Simulation summary

| Formula | Symmetry | Method | Spin splitting at the conduction edge in HSE06 [meV] | Band gap with spin-orbit coupling in HSE06 [eV] | Spin splitting at the valence edge in HSE06 [meV] | Linear coefficient of the valence edge's spin splitting in HSE06 [eV Å] | Linear coefficient of the conduction edge's spin splitting in HSE06 [eV Å] | Excess of the least direct gap over the band gap with spin-orbit coupling in HSE06 [eV] |
|---|---|---|---|---|---|---|---|---|
| triclinic Bi₂Sb₂C₃H₆Te₅Cl₂ | P-1, no. 2 | HSE06 with spin-orbit coupling | 0.000 | 0.21 | 0.000 | 0.00 | 0.00 | 0.00 |